Computed values

With BEEF-vdW, we obtain for TaMoRu4Rh2 in P4/mmm a cell volume (Z = 1) of 117.2 Å³. Calculations on Mo2AlB2 in P4/mbm with r²SCAN yield a cell volume of 108.2 Å³ and a number of formula units Z of 2. Calculations on ScLaSe3 in P21/m with HSE06 yield a cell volume of 273.3 Å³ and a number of atoms in the cell of 10. Calculations on CuVO3 in R-3c with r²SCAN yield a cell volume (hexagonal axes) of 286.5 Å³, a number of formula units Z of 6 and a volume per atom of 9.550 Å³. With r²SCAN, we obtain for Cu2ZnGeTe4 in I-42m a cell volume of 435.2 Å³ and a number of formula units Z of 2. With optPBE-vdW, we obtain for Mg2KAlTe4 in I-42m a cell volume (16 atoms) of 562.3 Å³. Calculations on LaSi2 in P42/mmc with r²SCAN yield a cell volume (12 atoms) of 261.7 Å³. Calculations on cubic SrSnO3 with optB88-vdW yield a cell volume of 69.94 Å³ and a number of formula units Z of 1. Calculations on Na8Bi2Se in Immm with r²SCAN+rVV10 yield a cell volume of 602.8 Å³, a number of formula units Z of 2 and a volume per atom of 27.40 Å³. Calculations on BaSr2Pd in Cmcm with MACE-MPA-0 (machine-learned potential) yield a cell volume (16 atoms) of 662.0 Å³. With LDA, we obtain for Pt2ZnSi2 in C2/m a cell volume (Z = 2) of 156.8 Å³ and a volume per atom of 15.68 Å³. With rev-vdW-DF2, we obtain for GeZnO2 in P4/nmm a cell volume of 120.0 Å³, a number of atoms in the cell of 8 and a volume per atom of 15.00 Å³. With r²SCAN, we obtain for Sc3PdIn3Ge2 in P-62m a cell volume (9 atoms) of 180.0 Å³. Calculations on Rh5Pt in P4/mmm with vdW-DF2 yield a cell volume (6 atoms) of 93.98 Å³. Calculations on Zr4IrCu in P4/mmm with MACE-MPA-0 (machine-learned potential) yield a cell volume (6 atoms) of 117.0 Å³. With r²SCAN, we obtain for BaCaRh4P4 in P4/mmm a cell volume (10 atoms) of 177.4 Å³.